| Crystal | Space group | Functional | Remark | Result |
|---|---|---|---|---|
| monoclinic Se₂Te | C2 | PET-MAD-S 1.6+D3(BJ) (machine-learned potential) | doubtful: it relaxed to a cell whose proportions differ from the given one's by over 8% | volume of the conventional unit cell (Z = 2) 172.6 Å³ |
| triclinic Bi₂Ni₄Sb₂As₃P | P1 | r²SCAN | - | volume of the conventional unit cell (12 atoms) 220.5 Å³; volume per atom 18.37 Å³ |
| Ti2AlAs3 | P-6m2 | PET-OMat-S (machine-learned potential) | - | volume of the conventional unit cell 108.7 Å³; number of formula units Z 1 |
| monoclinic Fe₆Ge₅ | C2/m | r²SCAN | - | volume of the conventional unit cell (Z = 4) 579.5 Å³ |
| LaSc2AlN4 | I-4m2 | r²SCAN | - | volume of the conventional unit cell (Z = 2) 205.2 Å³; volume per atom 12.82 Å³ |
| hexagonal ZnLaNS | P6₃mc | r²SCAN+rVV10 | - | volume of the conventional unit cell (8 atoms) 153.6 Å³ |
| trigonal La₂CBr | P-3m1 | r²SCAN | - | volume of the conventional unit cell (Z = 1) 100.2 Å³ |
| hexagonal Ru₃YSi₂ | P6/mmm | PET-MAD-S 1.6 (machine-learned potential) | - | volume of the conventional unit cell 95.14 Å³; number of formula units Z 1 |
| tetragonal VTaHfO₆ | P4₂nm | GGA-PBE | - | volume of the conventional unit cell (18 atoms) 212.4 Å³ |
| orthorhombic Os₄O₅ | Cmcm | PET-OMat-S (machine-learned potential) | - | volume of the conventional unit cell (Z = 4) 457.1 Å³ |
| tetragonal Cd₃Ti₄ | I4/mmm | r²SCAN | - | volume of the conventional unit cell 258.4 Å³; number of atoms in the cell 14; volume per atom 18.46 Å³ |
| orthorhombic NiCoGeSi | Pmm2 | PET-OMat-S (machine-learned potential) | doubtful: it relaxed to a cell whose proportions differ from the given one's by over 8% | volume of the conventional unit cell 49.12 Å³; number of formula units Z 1 |